Calculated properties

formula & symmetry & functional & result \\
\hline
IBrCl & P1, no. 1 & HSE06 hybrid DFT & calculated bandgap 2.40 eV \\
Ag₅Ge & Cmmm, no. 65 & r2SCAN meta-GGA & ε″ (interband, 3 eV) 5.9; ε″ (interband, 5 eV) 4.4 \\
LiInUBr6 & P-31c & r2SCAN+U shifted to the HSE06 gap & n⊥c (λ = 589 nm) 2.03; refractive index along the c axis at 589 nm 2.05 \\
Nb(110) on Sr-ended SrZrO3(010) (orthorhombic perovskite structure) & - & r2SCAN+rVV10 with HSE06 band edges & φBn 0.92 eV \\